According to r2SCAN+rVV10, Pd2Te3 [R-3m] has a unit cell volume (hexagonal axes, Z = 6) of 707.7 Å³.
At the DFT (PBEsol) level, ScHf5 [P-62m] shows a unit cell volume (6 atoms) of 130.3 Å³.
At the PET-OMat-S (machine-learned potential) level, Al2AsSb [P3m1] shows a unit cell volume of 107.2 Å³ and a number of formula units Z of 1.
At the DFT (r2SCAN) level, Hf2CrIn [P4/mmm] shows a unit cell volume of 75.85 Å³ and a number of formula units Z of 1.
At the DFT (r2SCAN) level, RhZn5 [Immm] shows a unit cell volume (12 atoms) of 162.7 Å³ and a volume per atom of 13.56 Å³.
At the DFT (r2SCAN) level, InAl3As3Bi [Cm] shows a unit cell volume (16 atoms) of 422.0 Å³ and a volume per atom of 26.37 Å³.
At the PET-MAD-S 1.6 (machine-learned potential) level, zinc-blende SnGe shows a unit cell volume of 232.6 Å³ and a number of formula units Z of 4.
At the r2SCAN+D3(BJ) level, C10H7Cl2NO3S [P-1] shows a unit cell volume of 575.2 Å³ and a number of formula units Z of 2.
According to DFT (r2SCAN), La2Sb [I4/mmm] has a unit cell volume of 396.2 Å³, a number of atoms in the cell of 12 and a volume per atom of 33.02 Å³.
At the DFT (r2SCAN) level, Sc3AuZn [Cmcm] shows a unit cell volume of 402.6 Å³ and a number of formula units Z of 4.
According to hybrid DFT (HSE06), YC6 [R-3m] has a unit cell volume (hexagonal axes) of 212.0 Å³ and a number of atoms in the cell of 21.
According to DFT (r2SCAN), Ga2N [P222_1] has a unit cell volume of 933.2 Å³ and a number of atoms in the cell of 66.
At the hybrid DFT (HSE06) level, TiNbMoSi [P4mm] shows a unit cell volume of 62.05 Å³, a number of atoms in the cell of 4 and a volume per atom of 15.51 Å³.
According to r2SCAN+D3(BJ), mercurous iodide [I4/mmm] has a unit cell volume (8 atoms) of 287.1 Å³.
At the DFT (r2SCAN) level, La6Ag2Zn [P-3m1] shows a unit cell volume (9 atoms) of 274.5 Å³.
At the DFT (PBEsol) level, BaIn2Al2 [Imm2] shows a unit cell volume (Z = 2) of 259.9 Å³.
At the MS1 level, SrAg3Ga [I4mm] shows a unit cell volume of 226.6 Å³ and a number of atoms in the cell of 10.
At the PET-MAD-S 1.6 (machine-learned potential) level, NaLiHg2I6 [Cm] shows a unit cell volume of 759.9 Å³ and a number of atoms in the cell of 20.
At the r2SCAN+rVV10 level, RbCuMgTe2 [Cmme] shows a unit cell volume (20 atoms) of 641.0 Å³.
According to DFT (PBE), Nb2S2F [I4/mmm] has a unit cell volume (10 atoms) of 154.9 Å³ and a volume per atom of 15.49 Å³.
According to PET-OMAD-S (machine-learned potential), Zr2GeSiO8 [Pmmm] has a unit cell volume of 130.2 Å³, a number of formula units Z of 1 and a volume per atom of 10.85 Å³.
According to r2SCAN+U, vanadium ferrite [Imma] has a unit cell volume of 304.4 Å³ and a number of formula units Z of 4.
According to N12, GaAl3P2Sb2 [R3m] has a unit cell volume (hexagonal axes) of 574.7 Å³ and a number of atoms in the cell of 24.
At the DFT (PBEsol) level, Li4OBr2 [I4/mmm] shows a unit cell volume of 205.2 Å³ and a number of atoms in the cell of 14.
At the HSEsol level, Ti4Ni2Al5 [P2/m] shows a unit cell volume (Z = 1) of 164.6 Å³ and a volume per atom of 14.97 Å³.
According to rVV10, GaSbSeTe2 [C2/m] has a unit cell volume of 638.9 Å³, a number of formula units Z of 4 and a volume per atom of 31.94 Å³.
At the SevenNet-0 (machine-learned potential) level, Y2H2O2SeS [Pm] shows a unit cell volume (Z = 1) of 148.5 Å³.
According to PET-OMat-S (machine-learned potential), Be4TeO3 [P-43m] has a unit cell volume of 83.90 Å³ and a number of formula units Z of 1.
According to DFT (r2SCAN), NiAl6 [R-3] has a unit cell volume (hexagonal axes, Z = 3) of 308.5 Å³.
At the DFT (PBEsol) level, Ga2NSb [P-4m2] shows a unit cell volume (8 atoms) of 149.7 Å³.
According to DFT (PBE), aluminum chloride [R-3c] has a unit cell volume (hexagonal axes) of 508.8 Å³, a number of atoms in the cell of 24 and a volume per atom of 21.20 Å³.
At the rVV10 level, TiZr2TaSe8 [P2/m] shows a unit cell volume of 292.1 Å³ and a number of formula units Z of 1.